First-principles data

Q: What does r²SCAN give for Ca3NbO5 (space group P2_1/c)?
A: The crystal density is 4.09 g/cm^3 and the E_coh per atom is 6.07 eV per atom.

Q: What does r²SCAN give for Ti6SiC4 (space group Cmcm)?
A: The Fermi-level density of states is 0.30 per eV per atom.